Within r2SCAN, a dilute Co solute in cubic Ti₈ON₇ (Fm3̄m, no. 225) (remark: it replaces Ti) is found to have a heat of solution at saturation of 2.55 eV, a change of volume of -1.2 Å³ per solute atom and a solute moment of 2.0 μB.